Task: estimate the DFT-r2SCAN result for hexagonal WB$_3$P$_5$ in P6$_3$mc, #186.
Answer: cell volume V 475.2 Å³ and number of formula units Z 4

Q: What does DFT-PBEsol give for hexagonal TiFeAs in P-62m, #189?
A: The cell volume V (9 atoms) is 118.6 Å³.

Task: estimate the DFT-r2SCAN result for rhombohedral Hf$_{14}$Zr$_2$C$_9$ in R-3m, #166.
Answer: cell volume V (hexagonal axes) 1192 Å³, number of atoms in the cell 75 and volume per atom 15.90 Å³

Task: estimate the HISS result for tetragonal LaCoAs in I4$_1$md, #109.
Answer: cell volume V 241.6 Å³ and number of atoms in the cell 12

Q: What does DFT-PBEsol give for Co2Pt2Ni in Imm2?
A: The cell volume V is 124.8 Å³, the number of atoms in the cell is 10 and the volume per atom is 12.48 Å³.

Task: estimate the DFT-r2SCAN result for AgTaNbSb3 in I212121.
Answer: cell volume V (24 atoms) 502.2 Å³

Task: estimate the DFT-r2SCAN result for orthorhombic PaUCo$_2$ in P222$_1$, #17.
Answer: cell volume V (Z = 4) 256.2 Å³ and volume per atom 16.01 Å³

Q: What does r2SCAN+U give for Rb2Co2O5 in Cmc21?
A: The cell volume V is 626.0 Å³ and the number of formula units Z is 4.

Task: estimate the DFT-r2SCAN result for tetragonal Li$_8$SrAl$_4$ in I4/mmm, #139.
Answer: cell volume V 514.0 Å³ and number of formula units Z 2

Q: What does PET-OMat-S (machine-learned potential) give for monoclinic LiLaCoCu in C2, #5?
A: The cell volume V is 151.9 Å³, the number of formula units Z is 2 and the volume per atom is 18.99 Å³.

Task: estimate the PET-OMAD-S (machine-learned potential) result for trigonal Cs$_2$AgRhCl$_6$ in P-3m1, #164.
Answer: cell volume V (Z = 1) 284.0 Å³ and volume per atom 28.40 Å³

Task: estimate the MACE-MPA-0 (machine-learned potential) result for CuAgAs2O4 in P1.
Answer: cell volume V (8 atoms) 135.4 Å³

Q: What does r2SCAN+rVV10 give for monoclinic InTeI in P2$_1$/c, #14?
A: The cell volume V is 467.9 Å³, the number of atoms in the cell is 12 and the volume per atom is 38.99 Å³.

Task: estimate the r2SCAN+rVV10 result for monoclinic Na$_5$LiB$_2$P$_4$ in P2$_1$, #4.
Answer: cell volume V 507.4 Å³, number of formula units Z 2 and volume per atom 21.14 Å³

Q: What does DFT-r2SCAN give for monoclinic Bi$_2$TaNbO$_8$ in P2/c, #13?
A: The cell volume V is 377.6 Å³, the number of formula units Z is 2 and the volume per atom is 15.73 Å³.

Task: estimate the EAM (force field) result for Co3Ni in C2/m.
Answer: cell volume V 88.80 Å³, number of atoms in the cell 8 and volume per atom 11.10 Å³

Q: What does DFT-r2SCAN give for triclinic Ti$_{15}$SiO$_{32}$ in P1, #1?
A: The cell volume V (48 atoms) is 462.2 Å³.

Q: What does DFT-r2SCAN give for cubic NaLa$_3$SiSe$_3$ in I4$_1$32, #214?
A: The cell volume V is 1878 Å³ and the number of atoms in the cell is 64.

Task: estimate the DFT-PBEsol result for monoclinic B$_2$Al$_2$NP$_3$ in C2, #5.
Answer: cell volume V (Z = 2) 211.0 Å³ and volume per atom 13.19 Å³

Task: estimate the r2SCAN+U result for triclinic Sr$_2$MoO$_5$ in P1, #1.
Answer: cell volume V 525.8 Å³ and number of atoms in the cell 32

Q: What does DFT-PBEsol give for monoclinic ScGaAl$_2$N$_4$ in Cm, #8?
A: The cell volume V is 185.7 Å³, the number of atoms in the cell is 16 and the volume per atom is 11.61 Å³.

Task: estimate the PBE+D3(BJ) result for trigonal HfTeSe in P-3m1, #164.
Answer: cell volume V 315.4 Å³ and number of atoms in the cell 12

Task: estimate the SevenNet-l3i5 (machine-learned potential) result for CaCdZnO3 in P3m1.
Answer: cell volume V 189.3 Å³, number of formula units Z 2 and volume per atom 15.78 Å³

Q: What does MACE-MPA-0+D3(BJ) (machine-learned potential) give for trigonal InGa$_3$Se$_2$S$_2$ in P3m1, #156?
A: The cell volume V (8 atoms) is 199.2 Å³.